{"compound": "FeGe₂MnSc₂", "space_group": "Ibam", "method": "r2SCAN meta-GGA", "size of the Ge NMR quadrupolar coupling C_Q [MHz]": 9.59, "highest Ge NQR frequency [MHz]": 1.59}
{"compound": "Ba₂O₆PaY", "space_group": "C2/m", "method": "r2SCAN meta-GGA", "energy separation between the two highest valence bands [eV]": 0.01}
{"compound": "Ag₂MgSnTe₄", "space_group": "I4̄", "system": "under uniaxial strain of -2.4% in the [100] direction", "method": "r2SCAN meta-GGA", "lowest optical phonon frequency at Γ (imaginary shown as negative) [cm⁻¹]": 27.56}
{"compound": "SiGe (110)/SrTiO₃ (110) junction", "method": "r2SCAN+rVV10", "W_sep [J m-2]": 1.80, "shortest interfacial contact distance [Å]": 1.71, "interfacial dipole shift [eV]": 1.21}
{"compound": "CdDyNi₄", "space_group": "F4̄3m", "method": "r2SCAN meta-GGA", "remark": "metallic, and in good metals electrons carry most of the heat", "bulk modulus divided by modulus of rigidity": 2.15, "longitudinal wave velocity [km s⁻¹]": 4.88, "shear sound velocity [km s⁻¹]": 2.61, "Debye velocity [km s⁻¹]": 2.92, "characteristic Debye temperature Θ [K]": 360, "amorphous limit of the lattice thermal conductivity [W/m·K]": 0.97}
{"compound": "NTaTi", "space_group": "P3m1", "method": "r2SCAN meta-GGA", "mean atomic volume [A^3/atom]": 12.8}
{"compound": "FOY", "space_group": "Pnma", "system": "N substitutional on O (N_O), growth conditions giving the lowest defect formation energy", "method": "r2SCAN with HSE06 band edges", "energy of defect formation with the Fermi level at the gap centre [eV]": 1.47}
{"compound": "In₂Lu₆N", "space_group": "Fm3̄m", "system": "at the lattice parameters of Sc₆In₂N", "method": "HSE06 hybrid DFT", "average DOS within approximately ±0.2 eV of the Fermi level [states/eV per atom]": 0.591}
{"compound": "apatite-type FGdNaO₁₂P₃Sr₃", "method": "r2SCAN shifted to the HSE06 gap", "E_onset (direct absorption, α = 1/μm) [eV]": 7.31, "theoretical absorption onset relative to the band gap [eV]": 0.05, "E_onset (direct absorption, α = 10/μm) [eV]": 9.57, "α_dir(589 nm) [per μm]": 0.00, "ideal solar conversion efficiency of a 0.5 micron thick PV cell without phonon-assisted absorption [%]": 0.0}
{"compound": "tetragonal ZrO₂ (100) deposited on Ba₂ZrS₄ (001), fit 2", "method": "r2SCAN+rVV10 with HSE06 band edges", "valence band offset (ZrO₂ relative to Ba₂ZrS₄) [eV]": -1.88, "conduction band offset (ZrO₂ relative to Ba₂ZrS₄) [eV]": 2.45}
{"compound": "ZrPtAl", "space_group": "P-62m", "method": "r2SCAN meta-GGA", "Zr-4d N(E_F) per eV per Zr atom": 1.03, "Pt-5d N(E_F) per eV per Pt atom": 0.24, "Al-3p N(E_F) per eV per Al atom": 0.41}
{"compound": "Hf4CuP", "space_group": "P4/mcc", "system": "(001) surface, ending in CuP over 4 Hf and, on the other side, ending in 4 Hf over CuP", "method": "r2SCAN meta-GGA", "surface energy averaged over both terminations [J m-2]": 1.97, "average of the principal surface stresses (mean of both faces, tension positive) [N/m]": 1.0}
{"compound": "AlAs (110) deposited on CuAlSe₂ (110)", "method": "r2SCAN+rVV10 with HSE06 band edges", "valence band offset (AlAs relative to CuAlSe₂) [eV]": 0.26}
{"compound": "CsS₂Yb", "space_group": "R3̄m", "method": "r2SCAN+rVV10", "Yb-5d N(E_F) per eV per Yb atom": 0.006, "Yb-4f N(E_F) per eV per Yb atom": 1.25, "S-3p N(E_F) per eV per S atom": 0.18}
{"compound": "GeHfO₃", "space_group": "P2₁/m", "method": "PET-OMat-S (machine-learned potential)", "lowest optical phonon frequency at Γ (imaginary shown as negative) [cm⁻¹]": 61.61}
{"compound": "Ir₂Nb₅Ti", "space_group": "P4̄m2", "method": "PBEsol with spin–orbit coupling", "dimensionless electron–phonon coupling (EPC) strength λ": 0.35, "relative contribution of the three lowest phonon branches to λ [%]": 11, "SC transition temperature (Tc) [K]": 0.10, "anisotropic T_c [K]": 0.00, "McMillan superconducting critical temperature [K]": 0.11, "Tc (Allen-Dynes) [K]": 0.11}
{"compound": "CuSe₃ThTl", "space_group": "Cmcm", "system": "Cu antisite on the Th site (Cu_Th)", "method": "HSE06 hybrid DFT", "(-1/-2) level relative to the valence band maximum [eV]": 0.64, "(-1/-2) level's depth below the conduction band minimum [eV]": 1.62, "(-2/-3) level relative to the valence band maximum [eV]": 0.83, "(-2/-3) level's depth below the conduction band minimum [eV]": 1.43}
{"compound": "As₂NNi₂Sr₂", "space_group": "C2/m", "system": "Sn substitutional on As (Sn_As), substituted fraction x = 1/8", "method": "mBEEF", "average DOS within approximately ±0.4 eV of the Fermi level [states/eV per atom]": 0.552}
{"compound": "La3ZnAlS7", "space_group": "P63", "system": "Cr on Zn's site", "method": "HSE06 hybrid DFT", "(+1/0) level relative to the valence band maximum [eV]": 2.13, "(+1/0) level's depth below the conduction band minimum [eV]": 1.18, "(0/-1) level relative to the valence band maximum [eV]": 2.24, "(0/-1) level's depth below the conduction band minimum [eV]": 1.07, "(-1/-2) level relative to the valence band maximum [eV]": 3.28, "(-1/-2) level's depth below the conduction band minimum [eV]": 0.03}
{"compound": "Cl₆LiPb₂Tl", "space_group": "R3", "method": "r2SCAN+rVV10 shifted to the HSE06 gap", "E_onset (direct absorption, α = 1/μm) [eV]": 4.13, "theoretical absorption onset relative to the band gap [eV]": 0.02, "E_onset (direct absorption, α = 10/μm) [eV]": 4.53, "α_dir(589 nm) [per μm]": 0.00, "ideal solar conversion efficiency of a 0.5 micron thick PV cell without phonon-assisted absorption [%]": 0.0}
{"compound": "TaTi₈", "space_group": "I4/mmm", "system": "(100) surface plane, t_film = 8.7 Å", "method": "DFT (PBEsol)", "average DOS within approximately ±0.2 eV of the Fermi level [states/eV per atom]": 1.726}
{"compound": "alpha-quartz O₂Si", "space_group": "P3₂21", "system": "Al-Ga pair (Al_Si–Ga_Si)", "method": "HSE06 hybrid DFT", "association energy (> 0 is attractive) for (Al_Si-Ga_Si)× from Al_Si× + Ga_Si× [eV]": 0.59, "association energy (> 0 is attractive) for (Al_Si-Ga_Si)′ from Al_Si′ + Ga_Si× [eV]": 0.71, "association energy (> 0 is attractive) for (Al_Si-Ga_Si)′′ from Al_Si′ + Ga_Si′ [eV]": -1.30}
{"compound": "BaCaMg2Au4", "space_group": "R-3m", "method": "r2SCAN meta-GGA", "reflectance at 450 nm [%]": 58, "reflectance at 550 nm [%]": 60, "reflectance at 633 nm [%]": 62, "reflectance at 650 nm [%]": 64}
{"compound": "CdCl₆Cs₂Zn", "space_group": "Fm3̄m", "method": "r2SCAN+rVV10", "E_form [eV/atom]": -1.84}
{"compound": "BaPdSe", "space_group": "Cmcm", "method": "r2SCAN meta-GGA", "average DOS within approximately ±0.4 eV of the Fermi level [states/eV per atom]": 0.044, "highest phonon frequency at q = 0 for the cell used in the calculation [cm⁻¹]": 172.4}
{"compound": "LaN₄Na₂Re", "space_group": "Pmn2₁", "method": "r2SCAN meta-GGA", "size of the La NMR quadrupolar coupling C_Q [MHz]": 30.9, "highest La NQR frequency [MHz]": 6.27, "V_zz at the Re nucleus [×10²¹ V/m²]": 13.5, "electric field gradient asymmetry η at the rhenium nucleus": 0.68, "size of the Re NMR quadrupolar coupling C_Q [MHz]": 633, "highest Re NQR frequency [MHz]": 176}
{"compound": "Y2Ti4O11", "space_group": "C2/c", "method": "r2SCAN meta-GGA", "main Raman peak position [cm⁻¹]": 823, "Raman peak area percent (strongest line)": 15, "Raman efficiency dS/dΩ of the most intense line [×10⁻⁹ per cm per sr]": 260, "Raman efficiency summed over all modes [×10⁻⁹ per cm per sr]": 1700, "average electronic contribution to the dielectric constant": 4.90}
{"compound": "BC₂La₂", "space_group": "C2/m", "method": "r2SCAN meta-GGA", "ħω_p (intraband, unscreened) [eV]": 4.11, "smallest eigenvalue of the unscreened plasma frequency tensor [eV]": 3.58, "position of the lowest plasmon resonance [eV]": 5.56, "solar absorptivity of the opaque material [%]": 61, "visible light transmission (VLT) through a 10 nm film [%]": 64, "hyperbolic window width [eV]": 0.00}
{"compound": "La3Cu3Sb4", "space_group": "I-43d", "system": "La vacancy", "method": "r2SCAN with HSE06 band edges", "(0/-1) level relative to the valence band maximum [eV]": 0.05, "(0/-1) level's depth below the conduction band minimum [eV]": 0.48, "(-1/-2) level relative to the valence band maximum [eV]": 0.17, "(-1/-2) level's depth below the conduction band minimum [eV]": 0.37, "(-2/-3) level relative to the valence band maximum [eV]": 0.24, "(-2/-3) level's depth below the conduction band minimum [eV]": 0.29}
{"compound": "Pt₅Sc₆", "space_group": "Immm", "method": "r2SCAN meta-GGA", "absorption cross section per particle volume (C_abs/V) for a small sphere immersed in water, 400 to 700 nm [μm²/μm³]": 28, "absorption cross section per particle volume (C_abs/V) for a small sphere immersed in water, 700 to 1350 nm [μm²/μm³]": 5.4}
{"compound": "hexagonal delafossite CuO₂Sc", "system": "interstitial H (Hᵢ)", "method": "r2SCAN with HSE06 band edges", "(+1/0) level relative to the valence band maximum [eV]": 1.24, "(+1/0) level's depth below the conduction band minimum [eV]": 2.43, "(0/-1) level relative to the valence band maximum [eV]": 2.08, "(0/-1) level's depth below the conduction band minimum [eV]": 1.59}
{"compound": "LiO₄SiTm", "space_group": "Pnma", "method": "r2SCAN meta-GGA", "energy separation between the two highest valence bands [eV]": 0.00}